{"compound": "calcium fluorotitanate (CaTiF6)", "space_group": "Fm-3m", "system": "+1% [110] uniaxial strain", "method": "DFT (PBEsol)", "lowest zone-centre optic mode frequency (negative when imaginary) [1/cm]": 21.31, "mean clamped-ion dielectric constant": 2.153, "directionally averaged long-wavelength refractive index": 1.467}
{"compound": "Y6MnGe2S14", "space_group": "P3", "method": "r2SCAN meta-GGA", "occupation n_3p per S atom": 4.7, "occupied S 3p band center relative to the valence band maximum [eV]": -2.92}